Simulation summary

G0W0@r2SCAN (without spin-orbit coupling, for such light atoms) gives O7 S2 Ti1 [P3] a theoretical min. direct gap (G0W0, incl. SOC) of 4.58 eV and a theoretical E_g,dir − E_g (G0W0+SOC) of 0.03 eV.